Simulation summary

According to r2SCAN+rVV10, a film of LiTl(100) [Pm-3m] on CoPt(001) [P4/mmm] has a W_sep of 2.67 J m-2, a shortest nearest-neighbor distance across the interface of 2.47 Å and a Φ(LiTl) − Φ(CoPt) of -2.25 eV.
At the r2SCAN+rVV10 level, a film of Cr(100) [Im-3m] on TiN(100) [Fm-3m] shows a W_sep of 3.90 J m-2, a shortest nearest-neighbor distance across the interface of 1.96 Å and a Φ(Cr) − Φ(TiN) of 1.03 eV.
At the r2SCAN+rVV10 level, Pm-3m YPt3(111) on P63/mmc Zr2InN(0001) shows a W_sep of 4.57 J m-2, a shortest nearest-neighbor distance across the interface of 2.63 Å and a Φ(YPt3) − Φ(Zr2InN) of -0.23 eV.
According to r2SCAN+rVV10, the interface between Ni(111) and rutile-structured RuO2(101) has a W_sep of 2.74 J m-2, a min(W_sep, 2γ_metal) of 2.74 J m-2, a contact angle (CA) of 84 ° and a film–substrate separation of 1.39 Å.
At the r2SCAN+rVV10 level, a film of BaAgP(10-12) [P63/mmc] on InAs(110) [F-43m] shows a W_sep of 1.15 J m-2, a shortest nearest-neighbor distance across the interface of 2.55 Å and a potential step due to the interface dipole of -1.41 eV.
According to r2SCAN+rVV10, a film of Fe3Al2Si4(010) [Cmcm] on ZrGe2(010) [Cmcm] has a W_sep of 3.08 J m-2, a shortest nearest-neighbor distance across the interface of 2.38 Å and a Φ(Fe3Al2Si4) − Φ(ZrGe2) of 0.27 eV.
At the r2SCAN+rVV10 level, a film of NaLuS2(10-14) [R-3m] on SnO(001) [P4/nmm] shows a W_sep of 0.53 J m-2, a shortest nearest-neighbor distance across the interface of 3.20 Å and a potential step due to the interface dipole of 0.17 eV.
At the r2SCAN+rVV10 level, a film of BP(110) [F-43m] on CaCN2(01-12) [R-3m] shows a W_sep of 0.53 J m-2, a shortest nearest-neighbor distance across the interface of 1.60 Å and a potential step due to the interface dipole of 3.32 eV.